Calculated properties

formula, space group, system, theory, remark, result
LiCaBi, Pnma, 300 K, r²SCAN+rVV10, -, intragranular κ_lat along the a axis (grain size 100 nm) 2.2 W/mK; κL ∥ b (within one 100 nm grain) 2.4 W/mK; intragrain lattice thermal conductivity along c for a grain size of 100 nm 1.8 W/mK
UPtGa5, P4/mmm, "(1 0 0) face, terminated by 3 Ga, with UPtGa2 beneath", r2SCAN meta-GGA, -, WF 4.51 eV
LiZnBO3, Cc, -, HSE06 hybrid DFT, -, net magnetic moment μ 0.00 Bohr magnetons per atom
amorphous Mg0.5Si0.5O1.29N0.14 on 4H-SiC, -, -, dielectric-dependent PBE0, a learned potential made the glass, calculated Eg of the dielectric 6.702 eV